Q: What does r2SCAN give for Sr2Mg3H10 [C2/m]?
A: The m_e* (DOS) is 1.0 mₑ, the N_c at 300 K is 2.6e+19 cm⁻³, the CB1–CB2 separation is 0.63 eV, the hole effective mass is 1.3 mₑ, the valence band DOS mass is 2.1 mₑ and the hole effective density of states (Nv) at 300 K is 7.7e+19 cm⁻³.

Q: What does r2SCAN give for the XPS Mg 2p signal of CaAl2Si2-type BaMg2As2 (reference: magnesium, in space group 194)?
A: The BE relative to the VBM is 49.47 eV, the XPS binding energy shift is -0.03 eV, the initial-state term of the binding energy shift ΔE_B is -0.90 eV and the BE shift due to core-hole screening is 0.87 eV.

Q: What does r2SCAN+rVV10 give for Sr2HgO2At2 [C2/m]?
A: The size of the O NMR quadrupolar coupling C_Q is 7.65 MHz, the highest-frequency O NQR line is 2.30 MHz and the EFG V_zz (At) is 16.7 ×10²¹ V/m².

Q: What does HSE06 give for F-43m CuBr(110) on F-43m GaP(110) (remark: not checked against measurements)?
A: The valence band step from GaP to CuBr is 0.00 eV and the conduction band step from GaP to CuBr is -0.04 eV.

Q: What does r2SCAN give for La2CoPtN [P4/mmm]?
A: The size of the Co NMR quadrupolar coupling C_Q is 90.1 MHz, the highest-frequency Co NQR line is 19.3 MHz, the EFG V_zz (N) is 0.43 ×10²¹ V/m², the EFG asymmetry (N) is 0.07, the size of the N NMR quadrupolar coupling C_Q is 0.214 MHz and the highest-frequency N NQR line is 0.164 MHz.

Task: estimate the MN15-L result for tantala [C2/m].
Answer: electron band mass 0.69 mₑ

Task: estimate the r2SCAN+U result for Mg3Mn3(AsO4)4 [P2_1/c].
Answer: V/N 12.8 Å³/atom

Task: estimate the r2SCAN+U and HSE06 result for vanadium(III) oxyfluoride [Pmn2_1] (remark: has imaginary modes).
Answer: optical dielectric constant 4.13, optical index n 2.03, Δn 0.169, sub-gap reflectivity R 0.116, α_e 4.02 Å³ per formula unit and max. polar LO freq. 792 cm^-1

Task: estimate the r2SCAN result for shandite-type Pd3Pb2S2.
Answer: second-highest principal plasma energy divided by the highest 0.78, flat-surface absorptance averaged over the solar spectrum 49 %, visible light transmittance of a film 10 nm thick 29 %, Q_LSP (−ε′/ε″) at 633 nm 0.00, reflectance (633 nm) 48 % and reflectance difference between polarizations at 633 nm 6 points

Q: What does LDA give for the neutral chlorine vacancy (site 2 of 2) in KNa2LaCl6 [R3] (30 atoms per supercell) (remark: doubtful: the moment doesn't fit the electron count, so bands are partly filled on this k-mesh)?
A: The computed largest E_g near the Fermi energy is 3.930 eV and the computed HOMO-LUMO gap is 0.000 eV.

Task: estimate the r2SCAN result for SrRhCuIn [R3m].
Answer: mean Bader charge on strontium atoms 1.38 e, mean Bader charge on rhodium atoms -1.12 e, mean Bader charge on copper atoms -0.34 e and mean Bader charge on indium atoms 0.08 e

Task: estimate the r2SCAN result for Fe2NiCu [P4mm].
Answer: EFG V_zz (Ni) 0.78 ×10²¹ V/m², EFG asymmetry (Ni) 0.00, size of the Ni NMR quadrupolar coupling C_Q 3.07 MHz, highest-frequency Ni NQR line 1.54 MHz, EFG V_zz (Cu) -0.39 ×10²¹ V/m² and EFG asymmetry (Cu) 0.00

Q: What does r2SCAN+U give for MgNiSi2O6 [Pbca]?
A: The number of electrons in occupied 3d states per Ni atom is 8.2, the occupied Ni 3d band center relative to the valence band maximum is -2.42 eV, the number of electrons in occupied 3p states per Si atom is 0.9, the occupied Si 3p band center relative to the valence band maximum is -4.79 eV, the number of electrons in occupied 2p states per O atom is 5.2 and the occupied O 2p band center relative to the valence band maximum is -3.02 eV.

Task: estimate the r2SCAN+rVV10 shifted to the HSE06 gap result for Cs2CaZnAs2 [Ibam].
Answer: computed onset energy in excess of the band gap E_g 0.61 eV, photon energy at which the direct absorption coefficient reaches 10 μm⁻¹ 2.56 eV, direct-transition absorption coefficient α(589 nm) 0.23 per μm and ideal solar cell efficiency for a 0.5 μm thick absorber with direct absorption only 13.1 %

Task: estimate the HSE06 + SOC result for positive charge carriers (holes) in silicon monosulfide [Cmc2_1].
Answer: 300 K Seebeck coefficient when doped to 1e+18 carriers per cubic centimeter 457 μV/K, 300 K Seebeck coefficient when doped to 1e+19 carriers per cubic centimeter 262 μV/K, 300 K Seebeck coefficient when doped to 1e+20 carriers per cubic centimeter 96 μV/K and 300 K Seebeck coefficient when doped to 1e+21 carriers per cubic centimeter 24 μV/K

Q: What does r2SCAN+rVV10 give for BiHg2I2 [P-1]?
A: The V/N is 36.0 Å³/atom.

Task: estimate the r2SCAN+DMFT at 600 K result for LiCaCrF6 [P-31c].
Answer: proportion of states on the magnetic ions at that gap's poorer edge 88 %

Task: estimate the r2SCAN result for YAgO2 [P6_3/mmc].
Answer: fixed-lattice dE_VBM/dT at 300 K 0.10 meV/K, zero-point renormalization of the valence band maximum at fixed lattice parameters 171 meV and phonon-induced shift of the valence band top at T = 300 K in a fixed cell 179 meV

Q: What does HSE06+D3 give for ZrGe2N4 [R-3m]?
A: The V/N is 11.6 Å³/atom.

Task: estimate the r2SCAN result for cobalt thiogallate [I-42m].
Answer: net magnetization 0.00 μB/atom

Q: What does r2SCAN + SOC give for Na4RaSb2 [R-3m]?
A: The r2SCAN+SOC band gap is 1.08 eV.

Q: What does PET-OMat-S (machine-learned potential) give for Co2SnGe2 [P-3m1]?
A: The V/N is 15.7 Å³/atom.

Task: estimate the r2SCAN result for BaZn5Ga7 [Imm2].
Answer: ε_1 at 633 nm -33 and optical dielectric constant (imaginary part, 633 nm) 31

Task: estimate the HSE06 result for ordered Mg0.75Hg0.25S [Cmmm] (applied [100]–[010] shear of +3.6%).
Answer: computed E_g 1.14 eV